crystal & symmetry & functional & remark & formation energy [eV/atom] & experiment \\
\hline
rhombohedral B$_{2}$O$_{6}$TlY & #148 & DFT-r2SCAN & - & -2.5 & - \\
U2Ir2In & P4/mbm & DFT-r2SCAN & - & -0.6 & - \\
tetragonal PbTaY & #129 & AM05 & - & -0.1 & - \\
orthorhombic CInLa$_{4}$ & #63 & DFT-r2SCAN & - & -0.3 & - \\
SrCu3InS4 & Ama2 & rSCAN & doubtful: it includes the strain energy of another functional's geometry & -0.9 & - \\
RbIn2Te4 & P-1 & r²SCAN+rVV10 & - & -0.6 & - \\
triclinic O$_{32}$V$_{25}$ & #1 & r²SCAN+U & - & -2.4 & - \\
B2 AlNi & - & BEEF-vdW & - & -0.7 & formation enthalpy -117 kJ/mol \\
monoclinic AgGa$_{3}$Sc$_{6}$ & #11 & DFT-r2SCAN & - & -0.4 & - \\
cubic LiPtTaZn & #216 & LAK & - & -0.5 & - \\
trigonal AlCu$_{2}$FeO$_{4}$ & #162 & DFT-PBEsol & doubtful & -1.6 & - \\
tetragonal BiCuFe & #129 & PET-OMat-S (machine-learned potential) & - & 0.2 & - \\